Simulation summary

1. Ti2Pd3Ag in P4/mmm, #123: MACE-MPA-0 (machine-learned potential) frequency of the lowest Γ-point optical mode (negative values denote imaginary frequencies) 59.81 cm-1
2. Si5Ge3Sn2 in R3m, #160, pressure: 2 GPa: PET-OMat-S (machine-learned potential) frequency of the lowest Γ-point optical mode (negative values denote imaginary frequencies) 36.22 cm-1
3. ScCu2In in Fm-3m, #225, in the GdCu2In lattice: LDA+U frequency of the lowest Γ-point optical mode (negative values denote imaginary frequencies) 83.06 cm-1
4. B2 RhIn, biaxially strained by -1.6% in the (110) plane: HSE06 frequency of the lowest Γ-point optical mode (negative values denote imaginary frequencies) 166.2 cm-1
5. Si5C in P3m1, #156, pressure: 4 GPa: GFN1-xTB (tight binding) frequency of the lowest Γ-point optical mode (negative values denote imaginary frequencies) 88.37 cm-1
6. MgIn2SiO6 in R-3, #148: MACE-MPA-0 (machine-learned potential) frequency of the lowest Γ-point optical mode (negative values denote imaginary frequencies) 96.68 cm-1
7. ScSbO4 in Cmmm, #65: LDA frequency of the lowest Γ-point optical mode (negative values denote imaginary frequencies) 114.6 cm-1
8. rocksalt aluminum nitride, biaxially strained by -3% in the (110) plane: r2SCAN frequency of the lowest Γ-point optical mode (negative values denote imaginary frequencies) 503.0 cm-1, orientation-averaged phonon thermal conductivity at 300 K 126.9 W/(m K), directionally averaged lattice thermal conductivity at 300 K without isotope scattering 127.1 W/(m K); vs observed: unstrained AlN (2H, P63mc): thermal conductivity 2.85 W/(cm K)